Simulation summary

According to r²SCAN+rVV10, Ag1 Lu1 Te2 (P-3m1) has a volume of the unit cell (Z = 1) of 109.8 Å³.
At the MACE-MPA-0 (machine-learned potential) level, MgB2Si2 (Pnnm) shows a cell volume of 133.4 Å³, a number of formula units Z of 2 and a volume per atom of 13.34 Å³.